First-principles data

rhombohedral CrSe₃Zr (No. 148) / r²SCAN / energy above the convex hull: 57 meV per atom / cohesive energy per atom: 4.53 eV atom⁻¹ / DOS at the Fermi level: 0.25 per eV per atom / Sommerfeld parameter γ from the bare DOS at E_F: 3.00 mJ/(mol K²) / D_calc: 5.58 g/cm^3
tetragonal MgYZr₂ (No. 99) / r²SCAN / energy above the convex hull: 103 meV per atom / cohesive energy per atom: 4.26 eV atom⁻¹ / DOS at the Fermi level: 1.03 per eV per atom / Sommerfeld parameter γ from the bare DOS at E_F: 9.68 mJ/(mol K²) / D_calc: 4.85 g/cm^3
monoclinic AgIn₃Sr₂ (No. 8) / r²SCAN / energy above the convex hull: 9 meV per atom / cohesive energy per atom: 2.81 eV atom⁻¹ / DOS at the Fermi level: 0.50 per eV per atom / Sommerfeld parameter γ from the bare DOS at E_F: 7.08 mJ/(mol K²) / D_calc: 6.06 g/cm^3
monoclinic As₂Bi (No. 12) / r2SCAN+rVV10 / energy above the convex hull: 61 meV per atom / cohesive energy per atom: 2.86 eV atom⁻¹ / DOS at the Fermi level: 0.03 per eV per atom / Sommerfeld parameter γ from the bare DOS at E_F: 0.21 mJ/(mol K²) / D_calc: 7.23 g/cm^3 / formation energy E_f calculated with spin–orbit coupling (SOC): 0.064 eV atom⁻¹
MnAg2Au6 (C2/m) / r²SCAN / energy above the convex hull: 6 meV per atom / cohesive energy per atom: 3.42 eV atom⁻¹ / DOS at the Fermi level: 0.27 per eV per atom / Sommerfeld parameter γ from the bare DOS at E_F: 5.85 mJ/(mol K²) / D_calc: 15.56 g/cm^3 / formation energy E_f calculated with spin–orbit coupling (SOC): -0.144 eV atom⁻¹
Mg3ZnSn3 (Cmmm) / r²SCAN / energy above the convex hull: 151 meV per atom / cohesive energy per atom: 2.36 eV atom⁻¹ / DOS at the Fermi level: 0.37 per eV per atom / Sommerfeld parameter γ from the bare DOS at E_F: 6.09 mJ/(mol K²) / D_calc: 5.02 g/cm^3 / formation energy E_f calculated with spin–orbit coupling (SOC): -0.023 eV atom⁻¹
monoclinic HfN₄ScTi₂ (No. 10) / r²SCAN / energy above the convex hull: 34 meV per atom / cohesive energy per atom: 6.86 eV atom⁻¹ / DOS at the Fermi level: 0.38 per eV per atom / Sommerfeld parameter γ from the bare DOS at E_F: 7.12 mJ/(mol K²) / D_calc: 7.45 g/cm^3 / formation energy E_f calculated with spin–orbit coupling (SOC): -1.992 eV atom⁻¹
RbNpMoO6 (C2/m) / r²SCAN / energy above the convex hull: 100 meV per atom / cohesive energy per atom: 5.65 eV atom⁻¹ / DOS at the Fermi level: 0.13 per eV per atom / Sommerfeld parameter γ from the bare DOS at E_F: 2.70 mJ/(mol K²) / D_calc: 5.60 g/cm^3 / formation energy E_f calculated with spin–orbit coupling (SOC): -2.585 eV atom⁻¹
Ca5YbO6 (C2/m) / r²SCAN / energy above the convex hull: 6 meV per atom / cohesive energy per atom: 5.66 eV atom⁻¹ / DOS at the Fermi level: 0.23 per eV per atom / Sommerfeld parameter γ from the bare DOS at E_F: 6.5 mJ/(mol K²) / D_calc: 4.72 g/cm^3 / formation energy E_f calculated with spin–orbit coupling (SOC): -3.204 eV atom⁻¹
tetragonal GeIr₂SiY (No. 129) / r²SCAN / energy above the convex hull: 0.0 meV per atom / cohesive energy per atom: 6.39 eV atom⁻¹ / DOS at the Fermi level: 0.40 per eV per atom / Sommerfeld parameter γ from the bare DOS at E_F: 4.75 mJ/(mol K²) / D_calc: 11.16 g/cm^3 / formation energy E_f calculated with spin–orbit coupling (SOC): -0.998 eV atom⁻¹
rhombohedral Co₉Ta₂Y (No. 166) / r²SCAN / energy above the convex hull: 58 meV per atom / cohesive energy per atom: 5.28 eV atom⁻¹ / DOS at the Fermi level: 1.10 per eV per atom / Sommerfeld parameter γ from the bare DOS at E_F: 31.2 mJ/(mol K²) / D_calc: 10.33 g/cm^3 / formation energy E_f calculated with spin–orbit coupling (SOC): -0.066 eV atom⁻¹
Ba3Zn8In3 (Immm) / r²SCAN / energy above the convex hull: 139 meV per atom / cohesive energy per atom: 2.04 eV atom⁻¹ / DOS at the Fermi level: 0.58 per eV per atom / Sommerfeld parameter γ from the bare DOS at E_F: 19.0 mJ/(mol K²) / D_calc: 6.33 g/cm^3